DFT results

r²SCAN predicts that LiOsB (#43) (NSP calculation) has a mean atomic volume of 12.0 Å^3/atom.

r²SCAN gives CuNiCr4S8 (#216) a mean atomic volume of 16.9 Å^3/atom.

GGA-PBE gives La4AuSbO4 (#65) a mean atomic volume of 22.4 Å^3/atom.

r²SCAN predicts that Ca4La2Ru (#12) has a mean atomic volume of 37.7 Å^3/atom.